Computed values

In3AlGaPAs4 in C2, under biaxial strain of -3% in the (100) plane
functional: DFT-HSE06
lattice parameter b: 28.64 Å
unit-cell edge length c: 5.688 Å